Simulation summary

## LuGaTe₃ [#36]
r²SCAN+rVV10 results
theoretical direct gap Eg,dir: 0.625 eV

## K₂CuRhCl₆ [#225]
r2SCAN results
⟨q_Bader⟩(K): 0.89 e
⟨q_Bader⟩(Cu): 0.86 e
⟨q_Bader⟩(Rh): 0.96 e
⟨q_Bader⟩(Cl): -0.60 e

## SrPd₂GaAs [#129]
r2SCAN results
volume per atom: 19.8 Å3/atom

## Li4GeO4 [Cmcm], interstitial Ge, in the growth that favours it most
r²SCAN with HSE06 band edges results
defect formation energy at the valence band maximum (q = 0): 6.37 eV
defect formation energy at the valence band maximum (q = -1): 11.13 eV

## UMn₄P₂ [#136]
r2SCAN results
DOS at EF: 0.70 per eV per atom

## TlGdS₂ [#166], temp. 300 K
r²SCAN+rVV10 results
heat-carrier mean free path (median): 12 nm
median group velocity vg of the heat carriers: 1.9 km/s
median heat-carrier lifetime: 6.2 ps

## Cs₂NaTi₃F₁₂ [#166]
r²SCAN+U results
magnetic Curie temperature: 3.7 K
mean-field critical temperature: 9.5 K
paramagnetic Curie–Weiss temperature: 9.5 K
bandwidth of the spin-wave dispersion: 7.5 meV

## ordered In₀.₅Ga₀.₅P [#31]
r²SCAN+rVV10 results
ΔEf: -0.41 eV per atom

## Ru₃Ni₂Al₅ [#123]
MACE-MPA-0 (machine-learned potential) results
minimum optical phonon frequency ω_min at the Γ point (imaginary modes negative): 81.83 1/cm

## Mg₃TeO₆ [#206]
r2SCAN results
theoretical band gap: 3.00 eV

## La(CN₂)F [#11]
r2SCAN results
elastic modulus c46: 5.7 GPa

## dolomite-type BaB₂SnO₆
HISS+SOC results
theoretical band gap: 6.77 eV

## (011̄2)-oriented ScZr₂NbFe₈ surface [#160]
r²SCAN+rVV10 results
surface formation energy: 2.67 J m⁻²

## Hg2ZnTe3 [Cc]
HSE06 + spin-orbit coupling results
electrical conductivity per relaxation time σ/τ of the undoped material at 300 K: 0.00070 ×10¹⁸ per Ω m s
electrical conductivity per relaxation time σ/τ of the undoped material at 600 K: 0.069 ×10¹⁸ per Ω m s
electrical conductivity per relaxation time σ/τ of the undoped material at 900 K: 0.38 ×10¹⁸ per Ω m s

## ordered W₀.₅Mo₀.₅S₂ [#35]
r²SCAN+rVV10 shifted to the HSE06 gap results
long-wavelength refractive index: 3.34
high-frequency dielectric constant ε∞: 11.2
optical constant n at 589 nm: 4.04
Δn (long-wavelength limit): 0.765
optical birefringence at 589 nm: 1.489
optical absorption edge at 1 μm⁻¹ (direct transitions only): 2.18 eV

## SnS₂ [#166], temp. 600 K
r²SCAN+rVV10 results
upper cut-off frequency enclosing 50% of the integrated spectral thermal conductivity κ(ω): 66 1/cm
upper cut-off frequency enclosing 90% of the integrated spectral thermal conductivity κ(ω): 143 1/cm

## MgIn₂HfO₆ [#146], neutral O vacancy (V_O) (site 1 of 2), 40-atom host supercell
HSE06 results
theoretical width of the largest electronic gap close to EF: 2.959 eV
theoretical ε(lowest unoccupied) − ε(highest occupied): 2.959 eV

## amorphous titanium hafnium aluminum oxide (Hf/(Ti+Hf+Al) = 0.33, Al/(Ti+Hf+Al) = 0.17)
r²SCAN+rVV10 results
remark: a learned potential made the glass
mass per unit volume: 5.91 g/cm^3

## Ba₂AcNbO₆ [#148]
r2SCAN results
splitting of the top two valence bands: 0.00 eV

## ordered Mg₀.₅Cd₀.₅Te [#8]
r²SCAN+rVV10 results
remark: without LO-TO splitting
ω_max(Γ): 264 1/cm

## Ca₂Cu₂Al₃ [#12]
r2SCAN results
DOS at EF: 0.40 per eV per atom

## Mo3PdN [Pm-3m]
r2SCAN results
N_4d(EF) of Mo in states/(eV·Mo atom): 0.96
N_4d(EF) of Pd in states/(eV·Pd atom): 0.33
N_2p(EF) of N in states/(eV·N atom): 0.12

## CrPt₅ [#6], -1.2% [010] uniaxial strain
HSE03 results
theoretical band gap: 0.00 eV

## NiGaCrO4 [P4122]
r²SCAN+U results
elastic modulus c11: 343 GPa
elastic modulus c12: 136 GPa
elastic modulus c13: 165 GPa
elastic modulus c33: 310 GPa
elastic modulus c44: 101 GPa
elastic modulus c66: 75.4 GPa